r²SCAN predicts that β-SrSi2 (I41/amd, tetragonal) has a density of states within about 0.2 eV of the Fermi energy of 0.272 states/eV per atom, a directionally averaged bare plasma frequency of 3.566 eV, an in-plane Drude plasma frequency of 3.894 eV, a Drude plasma frequency for light polarized along c of 2.797 eV, an orientationally averaged ρλ figure of merit of 25.61 10⁻¹⁶ Ω m² and a product of resistivity and electron mean free path in the ab plane of 21.98 10⁻¹⁶ Ω m².